According to r²SCAN, Th5Si4Te3 in R3m, #160 has a unit cell volume (hexagonal axes) of 952.2 Å³ and a number of formula units Z of 3. At the r²SCAN level, CdZn2 in Fm-3m shows a unit cell volume of 238.2 Å³ and a number of atoms in the cell of 12.